DFT results

| Crystal | Symmetry | Case | Method | Remark | Result |
|---|---|---|---|---|---|
| TlNdS$_2$ | R$\bar{3}$m | neodymium interstitial (Nd$_\text{i}$) | r²SCAN+rVV10 with HSE06 band edges | 4f levels left out | transition level ε(3+/2+) measured from the VBM 1.06 eV |
| CuPt-ordered GaAlAs2 | R3m | As on Ga's site | r²SCAN with HSE06 band edges | - | transition level ε(2+/+) measured from the VBM 0.52 eV; transition level ε(2+/+) measured down from the CBM 1.20 eV; transition level ε(+/0) measured from the VBM 0.94 eV; donor ionization energy (+/0) 0.78 eV |